Computed values

We ran phonons alone in r²SCAN, at 300 K on DyCdGa (space group P6_3mc, No. 186) and found that its electronic mean free path ℓ at T = 300 K is 27.0 nm.
When Pd5Ga3 (space group Pbam) is calculated with phonons alone in r²SCAN, at 300 K, the electronic mean free path ℓ at T = 300 K is 6.12 nm and the ρph(300 K) from r2SCAN with any SOC correction is 34.19 uOhm cm.